Computed values

HSE06 hybrid DFT run on GaAl3InBAs6 [Cm] finished: mean atomic volume = 22.1 Å3/atom
r2SCAN+rVV10 with HSE06 band edges run on Fm-3m ErSb(100) on P4mm BaTiO3(100) (remark: this method failed a lab check: a barrier's change between two metals on one substrate; 4f levels left out) finished: electron Schottky barrier = 0.06 eV, hole Schottky barrier = 3.22 eV
r2SCAN+U run on triclinic CaFe2NpO6 [No. 1] finished: electron effective mass along a direction 14° from [100] = 17 m0, effective mass of electrons (14° from the normal to the a–c plane) = 22 m0
HSE06 hybrid DFT run on trigonal AcO6ScW [No. 163] finished: calculated electronic band gap = 4.84 eV
HSE06 hybrid DFT run on triclinic C10H10Cl2HgN6O2 [No. 2] finished: calculated smallest direct band-gap energy E_g,dir = 3.51 eV, calculated band gap with SOC = 3.48 eV, calculated minimum direct band gap with spin-orbit coupling = 3.48 eV
r2SCAN+rVV10 run on rhombohedral BiScTe3 [No. 160] finished: mean phonon frequency ⟨ω⟩ for Bi atoms = 74 1/cm, mean phonon frequency ⟨ω⟩ for Sc atoms = 178 1/cm, mean phonon frequency ⟨ω⟩ for Te atoms = 96 1/cm
r2SCAN meta-GGA run on ScNb5 [Cmmm] finished: imaginary dielectric function ε_2 (interband only) at 0.5 eV = 144, imaginary dielectric function ε_2 (interband only) at 0.75 eV = 87, imaginary dielectric function ε_2 (interband only) at 1 eV = 57, imaginary dielectric function ε_2 (interband only) at 1.25 eV = 41, imaginary dielectric function ε_2 (interband only) at 1.5 eV = 24, imaginary dielectric function ε_2 (interband only) at 2 eV = 15
r2SCAN+rVV10 run on tetragonal AuSb2Sm [No. 129] finished: mean atomic volume = 24.5 Å3/atom
r2SCAN+rVV10 run on rhombohedral Nb2S3Se [No. 166] finished: stiffness coefficient c11 = 154 GPa, stiffness coefficient c12 = 36.0 GPa, stiffness coefficient c13 = 10.6 GPa, stiffness coefficient c33 = 49.6 GPa, stiffness coefficient c44 = 7.4 GPa, stiffness coefficient c14 = -0.1 GPa
r2SCAN+rVV10 run on P4/mmm PdHg(101) on P63/mmc AgAlO2(11-20) (remark: this method failed a lab check: work of separation) finished: ideal work of separation (W_sep) = 1.01 J/m2
HSE06 hybrid DFT run on trigonal Cl6CuKTc [No. 163] finished: calculated smallest direct band-gap energy E_g,dir = 1.33 eV
rev-vdW-DF2 run on orthorhombic NNb2 [No. 58] finished: electronic DOS in a window of about ±0.2 eV centered on the Fermi energy = 0.485 states/eV per atom
r2SCAN+SOC run on CaZnGe [P63/mmc], holes (remark: The undoped crystal's own electrons and holes change the coefficient by 10 μV/K or more up to 10²⁰ per cm³ at 300 K, up to 10²⁰ at 600 K and up to 10²⁰ at 900 K, and the second set's often at heavier doping and lower temperature too. Those values, of which some even have their sign reversed, hang on the overlap, and on giving electrons and holes the same relaxation time. r2SCAN can close a real gap. HSE06 gives these bands no gap) finished: thermoelectric power (TEP) at 900 K with doping of 1e+18 per cubic centimetre = -26 μV/K, thermoelectric power (TEP) at 900 K with doping of 1e+19 per cubic centimetre = -24 μV/K, thermoelectric power (TEP) at 900 K with doping of 1e+21 per cubic centimetre = 40 μV/K
PET-OMat-S+D3(BJ) (machine-learned potential) run on monoclinic Sb6SeTe8 [No. 12], nanosheet, 1 ML finished: cleavage energy E_cl = 0.39 J/m2
r2SCAN+U+rVV10 run on Cs3Mo2Br9 [P63/mmc], at 300 K finished: phonon thermal conductivity in the a direction inside one 100 nm grain = 0.36 W m-1 K-1, grain-interior phonon thermal conductivity parallel to b at 100 nm grain size = 0.36 W m-1 K-1, κ_L along c in a single 100 nm grain = 0.39 W m-1 K-1
r2SCAN meta-GGA run on Pd6ZnAs [P4/mmm] finished: modulus of rigidity (G) = 40.7 GPa, Young's modulus = 113 GPa, lateral contraction ratio ν = 0.39, crystallographic density D_x = 10.9 g/cc, bulk modulus −V(∂P/∂V) = 171 GPa, universal anisotropy index A^U = 1.6
r2SCAN+SOC run on tetragonal FeNiTi6 [No. 139] finished: μ_orb of Ni (spins ∥ c) = 0.020 μB, Ni orbital moment for magnetization along the a axis = 0.031 μB
r2SCAN meta-GGA run on orthorhombic CoCuS4Si [No. 74] finished: electron density-of-states effective mass = 2.0 m0, effective density of states at the conduction band edge at 300 K = 7e+19 per cm³, energy of the next conduction band above the lowest one = 0.00 eV, hole mass = 0.91 m0, DOS effective mass m*_DOS (holes) = 1.5 m0, valence band effective density of states N_v at 300 K = 4.5e+19 per cm³
r2SCAN meta-GGA run on La6SnO12 [P-1], (20-1) surface, ending in O over 3 O finished: average surface stress (f_xx + f_yy)/2 (positive in tension) = 0.4 N/m
r2SCAN meta-GGA run on tetragonal AgEuGe2Pt [No. 119] (remark: not the ground state) finished: min. optical phonon freq. at Γ (imag. as negative) = 37.78 1/cm
r2SCAN meta-GGA run on tetragonal Ge2Rh5Sc2Zr [No. 127] finished: mean atomic volume = 16.3 Å3/atom
r2SCAN+rVV10 run on rhombohedral Ca3LaSb3 [No. 161], (11-20) surface plane finished: surface energy = 0.94 J/m2
r2SCAN+rVV10 run on monoclinic Bi4Ca2Sr3 [No. 14] finished: energy above the hull (EAH) = 5 meV atom⁻¹, cohesive energy E_c = 3.35 eV per atom, crystallographic density D_x = 6.25 g/cc, spin-orbit-corrected formation energy per atom = -1.060 eV per atom
r2SCAN+rVV10 run on alpha-PbO2-type CaCl2 finished: V_zz at the Ca nucleus = -0.36 ×10²¹ V/m², quadrupole asymmetry parameter for calcium = 0.22, modulus of the calcium nuclear quadrupole coupling e²Qq/h = 0.352 MHz, highest NQR transition frequency for Ca = 0.075 MHz, V_zz at the Cl nucleus = -4.31 ×10²¹ V/m², quadrupole asymmetry parameter for chlorine = 0.50